Calculated properties

DFT-PBE gives ordered Na0.75Li0.25Cl (Pm-3m, No. 221) (remark: doubtful: it includes the strain energy of another functional's geometry) a mixing enthalpy with respect to Fm-3m NaCl and Fm-3m LiCl of 24.26 meV per atom.